We ran r2SCAN on rhombohedral La₂GeI₂ in R3̄m and found that its holes' distance to the next band at their edge is 0.00 eV, its electrons' least distance to the next band, among the states near their edge is 1.56 eV, its holes' least distance to the next band, among the states near their edge is 0.00 eV and its mean hole mass within the layers in r2SCAN is 0.83 mₑ. When Bi3O2SI3 in P4mm is calculated with r2SCAN+rVV10, the holes' distance to the next band at their edge is 0.56 eV, the electrons' least distance to the next band, among the states near their edge is 0.81 eV, the holes' least distance to the next band, among the states near their edge is 0.11 eV and the mean mass of the heavier carrier is 0.53 mₑ.